According to r²SCAN+rVV10, Ba2 K1 O1 P1 Sr1 Te1 (Imm2) has a conventional cell volume of 451.2 Å³ and a number of atoms in the cell of 14.